{"formula": "MoTaW2", "sg": "P4mm", "xc": "GGA-PBEsol", "formation energy [eV per atom]": -0.11}
{"formula": "SrRh6As4", "sg": "P-6m2, hexagonal", "xc": "r²SCAN", "formation energy [eV per atom]": -0.68}